Computed values

Co3Ga3Hf2Ni3Zr in Imm2, No. 44 was studied in AM05 (remark: doubtful: it includes the strain energy of another functional's geometry), where its mixing energy relative to HfCoNiGa and ZrCoNiGa in the F-43m structure equals 0.242 meV atom⁻¹.